{"compound": "C10H12CdN4O4", "space_group": "P-1", "method": "r2SCAN+rVV10", "G [GPa]": 9.0, "Young's modulus E [GPa]": 23.0, "Poisson's ratio": 0.28, "mass density [g/cm³]": 1.93, "bulk modulus [GPa]": 12.7, "AU": 6.6}
{"compound": "Pb3TcO6", "space_group": "Cmc21", "method": "r2SCAN+rVV10 shifted to the HSE06 gap", "long-wavelength refractive index": 2.31, "high-frequency dielectric constant": 5.32, "589 nm refractive index": 2.58, "long-wavelength Δn": 0.048, "optical anisotropy Δn (589 nm)": 0.282, "photon energy at which the direct absorption coefficient reaches 1 μm⁻¹ [eV]": 1.68}
{"compound": "NbInBiTe₅", "space_group": "P1, #1", "method": "r2SCAN+rVV10", "remark": "the magnetic order is undecided", "maximum on-site magnetic moment [Bohr magnetons]": 0.66, "magnetic polarization J [T]": 0.04, "absolute DOS spin polarization at EF [%]": 39, "lowest energy among non-FM spin configurations, referenced to FM [meV per magnetic atom]": 0.0}
{"compound": "Ti4Ni2O", "space_group": "Fd-3m", "method": "DFT (r2SCAN)", "maximum on-site magnetic moment [Bohr magnetons]": 0.46, "magnetic polarization J [T]": 0.40, "absolute DOS spin polarization at EF [%]": 43, "lowest energy among non-FM spin configurations, referenced to FM [meV per magnetic atom]": 7}